Computed values

Within r2SCAN meta-GGA, ordered AgAlSe1.5S0.5 (110) (No. 5) (outermost layer Ag, subsurface Se and, on the other side, outermost layer Se, subsurface Al) is found to have a surface energy γ̄ (mean of top and bottom surfaces) of 0.42 J m-2 and a mean tensile surface stress averaged over in-plane directions of 0.1 N/m. Within r2SCAN meta-GGA, the (0001) surface of SmMgPd (P-62m) (ending in Sm3Pd over Mg3Pd2 and, on the other side, ending in Mg3Pd2 over Sm3Pd) is found to have a surface energy γ̄ (mean of top and bottom surfaces) of 1.09 J m-2 and a mean tensile surface stress averaged over in-plane directions of 1.1 N/m. monoclinic Gd2O3 (100) (No. 12) (outermost layer GdO, subsurface O and, on the other side, outermost layer O, subsurface Gd) was studied in r2SCAN meta-GGA, where its surface energy γ̄ (mean of top and bottom surfaces) equals 1.21 J m-2, its energy of occupied surface states above the valence band maximum equals 0.27 eV, its lowest empty surface level below the bottom of the conduction band equals 0.65 eV and its mean tensile surface stress averaged over in-plane directions equals 0.8 N/m. Within r2SCAN meta-GGA, the (130) surface of Cu3Sn (Cmcm) (ending in half a plane of Sn over half a plane of Cu, Cu, Cu, 2 Cu and 2 Sn and, on the other side, ending in half a plane of Cu over half a plane of Sn, Cu, Cu, CuSn, 2 Cu, Cu, Cu, 2 Cu, 2 Sn, 2 Cu, Cu, Cu, 2 Cu, CuSn, Cu, Cu, 2 Sn, 2 Cu and Cu) is found to have a surface energy γ̄ (mean of top and bottom surfaces) of 1.02 J m-2 and a mean tensile surface stress averaged over in-plane directions of 1.7 N/m. The (101) surface of AgCuIn2Se4 (I-42m) (ending in Ag over Se and, on the other side, ending in Se over In) was studied in r2SCAN+rVV10, where its surface energy γ̄ (mean of top and bottom surfaces) equals 0.77 J m-2 and its mean tensile surface stress averaged over in-plane directions equals 0.3 N/m. The (0001) surface of U-Cu-Ga compound UCuGa (No. 194) (outermost layer CuGa, subsurface U and, on the other side, outermost layer U, subsurface CuGa) was studied in r2SCAN meta-GGA, where its surface energy γ̄ (mean of top and bottom surfaces) equals 1.45 J m-2 and its mean tensile surface stress averaged over in-plane directions equals 1.7 N/m. Within r2SCAN meta-GGA, the (100) surface of La2Rh2CuGe3 (lanthanum rhodium copper germanide) (No. 38) (outermost layer LaRhGe2, subsurface LaRhCuGe and, on the other side, outermost layer LaRhCuGe, subsurface LaRhGe2) is found to have a surface energy γ̄ (mean of top and bottom surfaces) of 1.38 J m-2 and a mean tensile surface stress averaged over in-plane directions of 1.3 N/m. Within r2SCAN meta-GGA, the (110) surface of SrLa3Cr4O12 (Cm) (ending in 2 O over O, SrLaCr2, O, 2 O, 2 O and O and, on the other side, ending in 2 O over O and La2Cr2) is found to have a surface energy γ̄ (mean of top and bottom surfaces) of 1.45 J m-2 and a mean tensile surface stress averaged over in-plane directions of 0.9 N/m. Within r2SCAN meta-GGA, the (001) surface of Sc-Ru-Al compound Sc5RuAl4 (No. 123) (outermost layer Sc, subsurface Ru and, on the other side, outermost layer Al, subsurface Sc, Al, Sc, Al, Sc and Al) is found to have a surface energy γ̄ (mean of top and bottom surfaces) of 1.41 J m-2 and a mean tensile surface stress averaged over in-plane directions of 1.7 N/m. Within r2SCAN meta-GGA, the (100) surface of La-Au-Ga-Al compound La2Au3Ga4Al (No. 115) (outermost layer LaAu2Ga2, subsurface LaAuGa2Al and, on the other side, outermost layer LaAuGa2Al, subsurface LaAu2Ga2) is found to have a surface energy γ̄ (mean of top and bottom surfaces) of 1.19 J m-2 and a mean tensile surface stress averaged over in-plane directions of 1.8 N/m. Within r2SCAN meta-GGA, the (0001) surface of Sm2Zn6Ge3 (samarium zinc germanide) (No. 189) (outermost layer Zn3Ge3, subsurface Sm2Zn3 and, on the other side, outermost layer Sm2Zn3, subsurface Zn3Ge3) is found to have a surface energy γ̄ (mean of top and bottom surfaces) of 1.32 J m-2 and a mean tensile surface stress averaged over in-plane directions of 1.5 N/m. The (110) surface of MgFeF4 (Cmmm) (ending in F over Mg and, on the other side, ending in F over Fe) was studied in r2SCAN+U, where its surface energy γ̄ (mean of top and bottom surfaces) equals 0.88 J m-2, its energy of occupied surface states above the valence band maximum equals 0.29 eV and its mean tensile surface stress averaged over in-plane directions equals 0.6 N/m. Within r2SCAN meta-GGA, the (001) surface of La2Y3Si4 (lanthanum yttrium silicide) (No. 14) (outermost layer Y, subsurface La and, on the other side, outermost layer La, subsurface 2 Si) is found to have a surface energy γ̄ (mean of top and bottom surfaces) of 1.05 J m-2 and a mean tensile surface stress averaged over in-plane directions of 0.5 N/m. The (0001) surface of La-Mg-Zn compound LaMgZn (No. 189) (outermost layer Mg3Zn2, subsurface La3Zn and, on the other side, outermost layer La3Zn, subsurface Mg3Zn2) was studied in r2SCAN meta-GGA, where its surface energy γ̄ (mean of top and bottom surfaces) equals 0.98 J m-2 and its mean tensile surface stress averaged over in-plane directions equals 0.5 N/m. The (011) surface of Sc-Mg-Au compound ScMg3Au2 (No. 26) (outermost layer a half-occupied layer of Mg, subsurface Mg, Au and Mg and, on the other side, outermost layer a half-occupied layer of Mg, subsurface Au and Mg) was studied in r2SCAN meta-GGA, where its surface energy γ̄ (mean of top and bottom surfaces) equals 1.07 J m-2 and its mean tensile surface stress averaged over in-plane directions equals 1.0 N/m. Within r2SCAN meta-GGA, ordered GaAs0.75P0.25 (110) (No. 215) (outermost layer Ga2As2, subsurface Ga2AsP and, on the other side, outermost layer Ga2AsP, subsurface Ga2As2) is found to have a surface energy γ̄ (mean of top and bottom surfaces) of 0.76 J m-2, a lowest empty surface level below the bottom of the conduction band of 0.12 eV and a mean tensile surface stress averaged over in-plane directions of 0.6 N/m. Within r2SCAN meta-GGA, cubic Laves phase YAl2 (100) (outermost layer 2 Al, subsurface Y and, on the other side, outermost layer Y, subsurface 2 Al) is found to have a surface energy γ̄ (mean of top and bottom surfaces) of 1.57 J m-2 and a mean tensile surface stress averaged over in-plane directions of 1.5 N/m. The (110) surface of YRh3C (yttrium rhodium carbide) (No. 221) (outermost layer YRhC, subsurface 2 Rh and, on the other side, outermost layer 2 Rh, subsurface YRhC) was studied in r2SCAN meta-GGA, where its surface energy γ̄ (mean of top and bottom surfaces) equals 2.24 J m-2 and its mean tensile surface stress averaged over in-plane directions equals 2.8 N/m. Within r2SCAN meta-GGA, Gd2Co7-type La2Ni7 (10-11) (outermost layer La, subsurface Ni, La and Ni and, on the other side, outermost layer Ni, subsurface La) is found to have a surface energy γ̄ (mean of top and bottom surfaces) of 1.58 J m-2 and a mean tensile surface stress averaged over in-plane directions of 2.7 N/m. Within r2SCAN meta-GGA, the (111) surface of CaCr2Al20 (Fd-3m) (ending in Ca over 3 Al and, on the other side, ending in 3 Al over 3 Al and 6 Al) is found to have a surface energy γ̄ (mean of top and bottom surfaces) of 0.97 J m-2 and a mean tensile surface stress averaged over in-plane directions of 2.3 N/m. The (001) surface of Ba2MnPd3Sb4 (barium manganese palladium antimonide) (No. 115) (outermost layer Ba, subsurface Sb and, on the other side, outermost layer Pd, subsurface 2 Sb) was studied in r2SCAN+rVV10, where its surface energy γ̄ (mean of top and bottom surfaces) equals 1.03 J m-2 and its mean tensile surface stress averaged over in-plane directions equals 0.3 N/m. Within r2SCAN meta-GGA, the (111) surface of Ca-Ru-Al compound CaRu2Al10 (No. 63) (outermost layer CaAl, subsurface Al and, on the other side, outermost layer 2 Al, subsurface Al) is found to have a surface energy γ̄ (mean of top and bottom surfaces) of 1.62 J m-2 and a mean tensile surface stress averaged over in-plane directions of 1.2 N/m. Within r2SCAN meta-GGA, the (001) surface of La2Mn2O3Se2 (I4/mmm) (ending in half a plane of Se over La and, on the other side, ending in half a plane of Se over Mn2O) is found to have a surface energy γ̄ (mean of top and bottom surfaces) of 0.87 J m-2, an energy of occupied surface states above the valence band maximum of 0.34 eV and a mean tensile surface stress averaged over in-plane directions of 0.2 N/m. Within r2SCAN meta-GGA, the (100) surface of Ti-Cr-Mn compound Ti4Cr3Mn5 (No. 38) (outermost layer a half-occupied layer of Cr, subsurface Ti and 3 Mn and, on the other side, outermost layer a half-occupied layer of Cr, subsurface Ti and CrMn2) is found to have a surface energy γ̄ (mean of top and bottom surfaces) of 2.51 J m-2 and a mean tensile surface stress averaged over in-plane directions of -1.3 N/m.